Computed values

Within PBEsol, tetragonal rutile tin(IV) oxide is found to have a unit-cell volume of 73.28 Å³ and a number of atoms in the cell of 6.
MgHgZnTe3 (Cm) was studied in r2SCAN, where its unit-cell volume (Z = 2) equals 389.8 Å³.
Cd3SeTe2 (P-3m1) was studied in PBEsol, where its unit-cell volume equals 151.4 Å³ and its number of formula units Z equals 1.
Within r2SCAN+U+rVV10, MnO$_{7}$SeW (P2$_{1}$/c, monoclinic) is found to have a unit-cell volume (40 atoms) of 482.8 Å³.
In$_{4}$S$_{7}$Sr (Pmmn, orthorhombic) was studied in r2SCAN+rVV10, where its unit-cell volume (24 atoms) equals 608.4 Å³ and its volume per atom equals 25.35 Å³.
Within r2SCAN, Ag$_{2}$In (P6$_{3}$/mmc, hexagonal) is found to have a unit-cell volume (Z = 2) of 114.5 Å³.
AlAsBN (Pmm2, orthorhombic) was studied in PBEsol, where its unit-cell volume equals 48.52 Å³, its number of atoms in the cell equals 4 and its volume per atom equals 12.13 Å³.
HgZnSe2 (I-42d) was studied in r2SCAN+rVV10, where its unit-cell volume equals 406.7 Å³ and its number of formula units Z equals 4.
CdI2-type stannic selenide was studied in r2SCAN+rVV10, where its unit-cell volume (3 atoms) equals 78.99 Å³.
Nb3As (I-4) was studied in r2SCAN, where its unit-cell volume (32 atoms) equals 556.2 Å³.
Within r2SCAN, BaRh$_{2}$Zn$_{3}$ (Cmcm, orthorhombic) is found to have a unit-cell volume (24 atoms) of 464.9 Å³.
Al$_{3}$CoRu$_{2}$ (Cmmm, orthorhombic) was studied in OFR2, where its unit-cell volume (12 atoms) equals 151.4 Å³.
Ge$_{3}$N$_{4}$ (trigermanium tetranitride) (I$\bar{4}$3d, cubic) was studied in MACE-MPA-0 (machine-learned potential), where its unit-cell volume equals 329.9 Å³, its number of atoms in the cell equals 28 and its volume per atom equals 11.78 Å³.
2H-indium monoarsenide was studied in r2SCAN, where its unit-cell volume equals 114.0 Å³ and its number of atoms in the cell equals 4.
Within rev-vdW-DF2, B$_{4}$ScTi (P6/mmm, hexagonal) is found to have a unit-cell volume of 55.12 Å³ and a number of atoms in the cell of 6.
Within r2SCAN, InO$_{8}$Se$_{2}$Tl (P321, trigonal) is found to have a unit-cell volume of 195.4 Å³, a number of formula units Z of 1 and a volume per atom of 16.28 Å³.
Within r2SCAN, CuGaOS (P4/nmm, tetragonal) is found to have a unit-cell volume (8 atoms) of 121.4 Å³.
Cd$_{2}$Ti (P4/nmm, tetragonal) was studied in LDA, where its unit-cell volume equals 109.6 Å³ and its number of formula units Z equals 2.
Within B3LYP, half-Heusler HfPdSn (F$\bar{4}$3m, cubic) is found to have a unit-cell volume of 261.6 Å³ and a number of formula units Z of 4.
Within PET-MAD-S 1.6 (machine-learned potential), BaAlGeH (P3m1) is found to have a unit-cell volume (Z = 1) of 86.11 Å³.
Within Tersoff (force field), hexagonal diamond elemental silicon is found to have a unit-cell volume (4 atoms) of 80.14 Å³.
Within r2SCAN, Cd$_{2}$Hg$_{2}$Na$_{11}$ (P$\bar{3}$m1, trigonal) is found to have a unit-cell volume of 420.3 Å³ and a number of formula units Z of 1.
BaCGeO (P3m1, trigonal) was studied in PBEsol, where its unit-cell volume equals 70.09 Å³ and its number of atoms in the cell equals 4.
Within PBE+D3(BJ), ordered Hf$_{0.5}$Zr$_{0.5}$Br$_{3}$Cl (P1, triclinic) is found to have a unit-cell volume (10 atoms) of 311.6 Å³.
Within PBEsol, BaCaHfO$_{6}$Zr (F$\bar{4}$3m, cubic) is found to have a unit-cell volume of 561.4 Å³ and a number of formula units Z of 4.
Fe$_{3}$V (Pm$\bar{3}$m, cubic) was studied in SCAN (remark: doubtful), where its unit-cell volume (4 atoms) equals 47.08 Å³ and its volume per atom equals 11.77 Å³.
As$_{2}$PtSr$_{2}$ (Cmc2$_{1}$, orthorhombic) was studied in r2SCAN+rVV10, where its unit-cell volume equals 506.8 Å³ and its number of atoms in the cell equals 20.
Hf$_{2}$KO$_{6}$Sc (P4/mmm, tetragonal) was studied in MACE-MPA-0 (machine-learned potential), where its unit-cell volume (10 atoms) equals 134.9 Å³.
NiPdPtAl (Pmmm) was studied in r2SCAN, where its unit-cell volume (Z = 1) equals 53.80 Å³.
Within PBE, Fe$_{4}$La$_{7}$Ni$_{12}$ (I$\bar{4}$2m, tetragonal) is found to have a unit-cell volume of 793.0 Å³ and a number of atoms in the cell of 46.
Within HSE06, Au2HgSiS4 (I-42m) is found to have a unit-cell volume of 353.2 Å³, a number of formula units Z of 2 and a volume per atom of 22.08 Å³.
Cl$_{4}$CoCu$_{2}$ (I$\bar{4}$2m, tetragonal) was studied in r2SCAN, where its unit-cell volume equals 297.3 Å³ and its number of atoms in the cell equals 14.